CoPt4Ni (space group P4/mmm), +1.5% uniaxial strain along [100] by GGA-PBEsol => softest optical mode frequency at q = 0 (negative if unstable) 68.19 1/cm
Zr₁₀CoSb₅ (space group I422, No. 97) by r²SCAN => modulus of the Co atomic spin moment with SO coupling 1.73 μ_B, total spin moment (SOC included) 1.43 μB per formula unit